Calculated properties

r²SCAN run on LiTcZr2 (space group Fm-3m) finished: total spin moment = 0.00 μB/formula unit